Compound  Symmetry  System  Theory  Hole mass in HSE06, in the lightest direction [mₑ]  Density-of-states mass of the holes in HSE06 [mₑ]  Assured density-of-states mass of the holes in HSE06 [mₑ]  Complexity factor of the holes in HSE06  Assured complexity factor of the holes in HSE06  Least vertical distance from the holes' band to the next, near its edge, in HSE06 [eV]
Ba6CdSn3Nb2O18  I4/m  carriers: holes  hybrid DFT (HSE06)  0.46  1.34  1.34  2.7  2.7  0.95